Computed values

fluorite-type PtGa2 [Fm-3m] | PBEsol | volume of the unit cell 207.4 Å³ | number of formula units Z 4
GdIn3 [Pm-3m] | r2SCAN0 | unit cell volume (Z = 1) 99.04 Å³ | volume per atom 24.76 Å³
coloradoite (mercury telluride) | r2SCAN | unit cell volume (8 atoms) 284.7 Å³ | volume per atom 35.58 Å³
V3Mn4Si [R-3m] | PET-OMat-S (machine-learned potential) | unit cell volume (hexagonal axes) 278.6 Å³ | number of atoms in the cell 24
V3Mn3Sn2 [P-6m2] | PET-OMat-S (machine-learned potential) | unit-cell volume 116.3 Å³ | number of atoms in the cell 8
Ca2Os2O7 [Imm2] | r2SCAN | unit cell volume 540.8 Å³ | number of atoms in the cell 44 | volume per atom 12.29 Å³
defect stannite zinc indium selenide | PBE+D3(BJ) | volume of the unit cell 383.5 Å³ | number of formula units Z 2 | volume per atom 27.40 Å³
Cd7HgS8 [Cm] | SevenNet-0 (machine-learned potential) | unit cell volume 844.6 Å³ | number of formula units Z 2
PI3 (phosphorus triiodide) [P63] | PET-OMat-S+D3(BJ) (machine-learned potential) | unit cell volume (8 atoms) 308.7 Å³ | volume per atom 38.58 Å³
BiRuO5 [P1] | r2SCAN+rVV10 | volume of the unit cell (14 atoms) 220.5 Å³
CdInBiTe [R3m] | LDA | unit cell volume (hexagonal axes, 12 atoms) 421.5 Å³
tetragonal magnesium fluoride | vdW-DF3-opt2 | volume of the unit cell 66.30 Å³ | number of formula units Z 2